Simulation summary

Pb2SnO4 [P42/mbc]
functional: DFT (r2SCAN)
magnetic moment: 0.00 μB/formula unit

Ag2KSe2Tl [P21/m, no. 11]
functional: r2SCAN+rVV10
total magnetic moment: 0.00 μB per formula unit

Cs2TiW3O12 [R3m]
functional: DFT (r2SCAN)
total spin moment per formula unit: 0.00 μB

Al4CuP7 [I41/a, no. 88]
functional: r2SCAN+rVV10
net magnetisation: 0.00 μB per formula unit

CoMoRu2 [P-6m2, no. 187]
functional: hybrid DFT (HSE06)
remark: doubtful: the run may have ended in a false, metastable or unconverged electronic or spin state; another spin order may be lower
total spin moment: 2.85 μB per formula unit

AgCl6Nb [R3, no. 146]
functional: vdW-DF-cx
magnetic moment: 0.00 μB per formula unit

C3Cr2Y2 [C2/m, no. 12]
functional: DFT (r2SCAN)
total spin moment per formula unit: 0.00 μB

Cl8CsRb2Zr [P2/m, no. 10]
functional: r2SCAN+rVV10
net magnetic moment: 0.00 μB per formula unit

C6N6O3 [P21, no. 4]
functional: r2SCAN+D4
total spin moment: 0.00 μB/formula unit

Ag2RaS4Sn [P3121, no. 152]
functional: DFT (r2SCAN)
net magnetisation: 0.00 μB per formula unit

CsLi2Sb [Pmmn, no. 59]
functional: DFT-PBE
total spin moment: 0.00 μB/formula unit

Hf3Lu2Si4 [Pnma, no. 62]
functional: DFT (r2SCAN)
total magnetic moment per formula unit: 0.00 μB

CoNi2Pt6Zn3 [C2/m, no. 12]
functional: DFT (LDA)
remark: doubtful; another spin order may be lower
total magnetization per formula unit: 3.36 μ_B

LiMo16O56TcZn6 [P1, no. 1]
functional: DFT (r2SCAN)
remark: the magnetic order is undecided
net magnetisation: 2.00 μB per formula unit

Ba(ClO3)2 [Fdd2]
functional: DFT (r2SCAN)
net magnetisation: 0.00 μB per formula unit

Al4P4SZn [R3m, no. 160]
functional: hybrid DFT (HSE06)
magnetic moment: 0.00 μB/formula unit